{"compound": "FeBi2AlO6", "space_group": "#146", "method": "PBE0", "remark": "other calculations of this phase find no net moment", "total magnetic moment [μB/formula unit]": 5.0}
{"compound": "LaNaGeI3Br3", "space_group": "#143", "method": "GGA-PBE", "total magnetic moment [μB/formula unit]": 0.00}
{"compound": "PdBaSe", "space_group": "#63", "method": "r2SCANh", "total magnetic moment [μB/formula unit]": 0.00}
{"compound": "Ti2SbTe", "space_group": "#187", "method": "r2SCAN+rVV10", "remark": "the magnetic order is undecided", "total magnetic moment [μB/formula unit]": 0.00}